Simulation summary

When CoNiGe2Si2 [R3m, no. 160] is calculated with PET-OMat-S (machine-learned potential), the conventional cell volume (hexagonal axes) is 254.6 Å³, the number of formula units Z is 3 and the volume per atom is 14.15 Å³.

When PtAg3 [Pm-3m, no. 221] is calculated with HSE12s, the cell volume is 67.63 Å³ and the number of formula units Z is 1.

We ran DFT (LDA) on Al2TeSe [R3m, no. 160] and found that its conventional cell volume (hexagonal axes) is 324.0 Å³, its number of atoms in the cell is 12 and its volume per atom is 27.00 Å³.

We ran PET-OMAD-S (machine-learned potential) on BeZnSeTe [I-4m2, no. 119] and found that its unit cell volume (32 atoms) is 711.0 Å³.

We ran r2SCAN+U on MgFe4O5 [P-1, no. 2] and found that its conventional cell volume is 202.4 Å³ and its number of formula units Z is 2.

We ran DFT-r2SCAN on Sc4RhPd2Ga [R-3m, no. 166] and found that its unit-cell volume (hexagonal axes, Z = 3) is 427.4 Å³ and its volume per atom is 17.81 Å³.

When HfTiO4 [Pmc21] is calculated with PET-OMAD-S (machine-learned potential), the unit cell volume is 219.3 Å³, the number of atoms in the cell is 12 and the volume per atom is 18.28 Å³.

We ran DFT-PBEsol on Sr3In4Pb [Cmcm, no. 63] and found that its volume of the conventional unit cell is 977.3 Å³, its number of atoms in the cell is 32 and its volume per atom is 30.54 Å³.

When WIr2 [Immm, no. 71] is calculated with DFT-r2SCAN, the volume of the unit cell is 88.08 Å³ and the number of formula units Z is 2.

When NiCo2SnO6 [R3] is calculated with r2SCAN+U+rVV10, the unit-cell volume (hexagonal axes) is 1177 Å³ and the number of formula units Z is 12.

When SiGe3O8 [P-4, no. 81] is calculated with DFT-PBEsol, the cell volume is 188.6 Å³ and the number of formula units Z is 1.

We ran DFT (LDA) on InNbO4 [P2/c, no. 13] and found that its cell volume (Z = 2) is 139.3 Å³.

We ran r2SCAN+D3(BJ) on ZrMo2S8 [C2/m, no. 12] and found that its cell volume V (Z = 2) is 499.4 Å³ and its volume per atom is 22.70 Å³.

When La5Pb3Se [P63/mcm, no. 193] is calculated with DFT-PBE, the conventional cell volume (18 atoms) is 593.3 Å³.

We ran rigid-ion Morse (force field) on Al2GeO5 [Pnma] and found that its volume of the unit cell is 340.2 Å³ and its number of atoms in the cell is 32.

We ran r2SCAN+rVV10 on BiScSe2 [R-3m, no. 166] and found that its volume of the unit cell (hexagonal axes) is 326.4 Å³ and its number of atoms in the cell is 12.